Calculated properties

compound; symmetry; system; method; remark; result
trigonal RbK5P2; P3m1; (11-20)-oriented surface, t_film = 11.3 Å; PET-OMAD-S (machine-learned potential); -; surface energy per unit area 0.22 J/m²
monoclinic Ca4Al2Si2O11; C2; oxygen vacancy defect, 4c lattice site at (0.22, 0.23, 0.99) in reduced coordinates; r2SCAN with HSE06 band edges; further charges may be stable; luminescence band width at 300 K for capture of a hole by the defect with charge +1 0.83 eV
triclinic RbIn2TiI6; P1; -; HSE06; -; computed band-gap energy 1.70 eV
a-(Nb2O5)0.19(BaO)0.107(TeO2)0.702; -; -; r2SCAN+rVV10; a learned potential made the glass; "mass density 5.101 g/cm3; modulus of elasticity 48.775 GPa; average cation CN 4.907; average bond distance 2.094 angstrom; formation energy relative to the pure elements -1.889 eV/atom"